First-principles data

When BaSrLu2O5 (space group Cmcm, No. 63) is calculated with DFT-r2SCAN, the cell volume V is 559.8 Å³ and the number of formula units Z is 4.